At the GGA-PBE level, Na<sub>3</sub>HF<sub>2</sub> (C2/m) shows a unit cell volume of 318.2 Å³, a number of atoms in the cell of 24 and a volume per atom of 13.26 Å³.
At the PET-MAD-S 1.6 (machine-learned potential) level, indium gallium aluminum phosphide (InGaAlP<sub>3</sub>) (Cm) shows a unit cell volume of 264.2 Å³ and a number of atoms in the cell of 12.